Calculated properties

NdCl3·6H2O [P2/c]; r²SCAN+rVV10; Nd 5d PDOS per atom integrated over occupied states: 1.1; mean energy of the filled neodymium 5d states measured from the valence band edge: -2.69 eV; O 2p PDOS per atom integrated over occupied states: 5.0; mean energy of the filled oxygen 2p states measured from the valence band edge: -3.47 eV; H 1s PDOS per atom integrated over occupied states: 0.4; mean energy of the filled hydrogen 1s states measured from the valence band edge: -6.16 eV
PdSbO4 [I41md]; r2SCAN meta-GGA; Pd 4d PDOS per atom integrated over occupied states: 8.1; mean energy of the filled palladium 4d states measured from the Fermi level: -3.91 eV; Sb 5s PDOS per atom integrated over occupied states: 0.7; mean energy of the filled antimony 5s states measured from the Fermi level: -10.04 eV; Sb 5p PDOS per atom integrated over occupied states: 1.1; mean energy of the filled antimony 5p states measured from the Fermi level: -6.79 eV
Sr2Ni3RhGe4 [P-4m2]; r2SCAN meta-GGA; Ge 4p PDOS per atom integrated over occupied states: 3.1; mean energy of the filled germanium 4p states measured from the Fermi level: -3.13 eV
Zn3Fe9(PO4)8 [P-1]; r²SCAN+U; O 2p PDOS per atom integrated over occupied states: 5.1; mean energy of the filled oxygen 2p states measured from the valence band edge: -4.72 eV